Computed values

| crystal | symmetry | theory | result |
|---|---|---|---|
| Tl2PuBr2Cl4 | C2/m | r2SCAN+rVV10 | magnetisation 0.17 T |
| Mn<sub>3</sub>Si (manganese silicide) | Pmmn | r2SCAN meta-GGA | magnetisation 0.48 T; spin polarisation at Fermi level 5 % |
| Ba<sub>4</sub>SbSe<sub>2</sub> | I4<sub>1</sub>/amd | r2SCAN+rVV10 | magnetisation 0.038 T; spin polarisation at Fermi level 62 % |
| AgMnP<sub>2</sub>Se<sub>6</sub> | C2 | r2SCAN+rVV10 | magnetisation 0.20 T; spin polarisation at Fermi level 100 % |
| Np<sub>2</sub>SnF<sub>11</sub> (neptunium tin fluoride) | Ibam | r2SCAN+U | magnetisation 0.36 T; spin polarisation at Fermi level 100 % |
| Ba-Mg-Pd compound BaMg<sub>3</sub>Pd | Pm-3m | r2SCAN meta-GGA | magnetisation 0.041 T; spin polarisation at Fermi level 30 % |
| Sr<sub>4</sub>InGe (strontium indium germanide) | C2/c | r2SCAN meta-GGA | magnetisation 0.006 T; spin polarisation at Fermi level -70 % |
| NbVO<sub>4</sub> (niobium vanadium oxide) | C222<sub>1</sub> | r2SCAN+U | magnetisation 0.32 T |